Calculations on LaYCN<sub>2</sub>O<sub>2</sub> (space group No. 156) with SevenNet-l3i5 (machine-learned potential) yield a cell volume V of 108.7 Å³, a number of formula units Z of 1 and a volume per atom of 15.53 Å³. Calculations on Mn<sub>2</sub>FeP (space group No. 47) with r2SCAN meta-GGA yield a volume of the conventional unit cell of 49.44 Å³, a number of atoms in the cell of 4 and a volume per atom of 12.36 Å³. Calculations on yttrium antimonide (space group No. 194) with r2SCAN+rVV10 yield a unit cell volume (4 atoms) of 146.0 Å³. With r2SCAN+rVV10, we obtain for Na2Sn(SH)6 (space group R-3) a volume of the unit cell (hexagonal axes) of 791.5 Å³ and a number of atoms in the cell of 45. With r2SCAN+U, we obtain for Cu<sub>2</sub>Co<sub>3</sub>Mn<sub>3</sub>O<sub>16</sub> (space group No. 8) a unit cell volume (Z = 2) of 484.3 Å³. With DFT (PBEsol), we obtain for ScAl<sub>4</sub>P<sub>5</sub> (space group No. 82) a cell volume V (20 atoms) of 428.5 Å³. With DFT (PBEsol), we obtain for Al<sub>4</sub>NPAs<sub>2</sub> (space group No. 8) a unit cell volume of 296.1 Å³ and a number of atoms in the cell of 16. Calculations on KRbSn2O3 (space group R-3m) with DFT-LDA yield a unit-cell volume (hexagonal axes, Z = 3) of 437.1 Å³. With HSE06 hybrid DFT, we obtain for Pt<sub>2</sub>Au<sub>3</sub> (space group No. 139) a cell volume (10 atoms) of 164.9 Å³. Calculations on Ag<sub>3</sub>Sn<sub>4</sub> (space group No. 164) with r2SCAN meta-GGA yield a cell volume V (Z = 1) of 167.6 Å³. With r2SCAN meta-GGA, we obtain for Ga4N3P (space group Cm) a volume of the unit cell of 214.8 Å³, a number of formula units Z of 2 and a volume per atom of 13.43 Å³. Calculations on Ga3PAsBi (space group Imm2) with DFT-LDA yield a cell volume V (Z = 2) of 286.1 Å³ and a volume per atom of 23.84 Å³. Calculations on Sr7Ru2O12 (space group Pbam) with DFT (PBEsol) yield a conventional cell volume of 614.0 Å³ and a number of formula units Z of 2. With r2SCAN meta-GGA, we obtain for HfTi<sub>2</sub>HgC<sub>2</sub>Bi (space group No. 160) a volume of the unit cell (hexagonal axes) of 344.0 Å³, a number of formula units Z of 3 and a volume per atom of 16.38 Å³. Calculations on BaMg<sub>5</sub>Ni<sub>2</sub> (space group No. 12) with PET-OMat-S (machine-learned potential) yield a cell volume (16 atoms) of 363.4 Å³. Calculations on Cu2Al3 (space group P-3m1) with r2SCAN meta-GGA yield a unit cell volume (5 atoms) of 72.90 Å³ and a volume per atom of 14.58 Å³. With MACE-MPA-0 (machine-learned potential), we obtain for HfNb<sub>2</sub>TiO<sub>8</sub> (space group No. 35) a volume of the unit cell of 289.4 Å³ and a number of formula units Z of 2. With EAM (force field), we obtain for Pt<sub>2</sub>CuAg<sub>5</sub> (space group No. 139) a unit-cell volume (16 atoms) of 247.0 Å³. With r2SCAN meta-GGA, we obtain for TaW<sub>2</sub>C<sub>3</sub> (space group No. 189) a unit cell volume of 64.50 Å³, a number of atoms in the cell of 6 and a volume per atom of 10.75 Å³. With r2SCAN meta-GGA, we obtain for UPt (space group No. 63) a volume of the conventional unit cell (Z = 4) of 183.2 Å³. With r2SCAN meta-GGA, we obtain for NbCoIrSi<sub>2</sub> (space group No. 119) a cell volume of 138.4 Å³ and a number of formula units Z of 2. With r2SCAN+D3(BJ), we obtain for Bi2Sb2S3TeSe2 (space group Pm) a volume of the unit cell of 550.1 Å³, a number of formula units Z of 2 and a volume per atom of 27.51 Å³. With r2SCAN+U+rVV10, we obtain for ScCrBr<sub>6</sub> (space group No. 163) a unit-cell volume (Z = 2) of 455.7 Å³ and a volume per atom of 28.48 Å³. Calculations on Sr<sub>3</sub>CaRh<sub>4</sub>Sn<sub>4</sub> (space group No. 107) with DFT (PBEsol) yield a unit cell volume of 587.5 Å³ and a number of atoms in the cell of 24. Calculations on pyrochlore lutetium titanate with MACE-MPA-0 (machine-learned potential) yield a conventional cell volume (Z = 8) of 1010 Å³. Calculations on Cs<sub>2</sub>PdCuF<sub>6</sub> (space group No. 225) with DFT (PBE) yield a cell volume (Z = 4) of 647.8 Å³. With PET-OMat-S (machine-learned potential), we obtain for LiZnSeH (space group No. 166) a volume of the conventional unit cell (hexagonal axes, 24 atoms) of 394.5 Å³ and a volume per atom of 16.44 Å³. With TM, we obtain for In2Ge2O7 (space group Fd-3m) a cell volume V (88 atoms) of 938.9 Å³. Calculations on Cd2SeTe (space group P-4m2) with WC yield a unit-cell volume (4 atoms) of 123.5 Å³. With PET-OMAD-S (machine-learned potential), we obtain for CsRb<sub>3</sub>Cu<sub>2</sub>Sn<sub>2</sub> (space group No. 6) a cell volume V of 307.0 Å³ and a number of atoms in the cell of 8. Calculations on Cu<sub>2</sub>Cr<sub>5</sub>Se<sub>8</sub> (space group No. 166) with r2SCAN+rVV10 yield a volume of the conventional unit cell (hexagonal axes) of 867.1 Å³ and a number of atoms in the cell of 45. Calculations on TiSiO4 (space group F-43m) with DFT (PBE) yield a volume of the unit cell (24 atoms) of 500.8 Å³.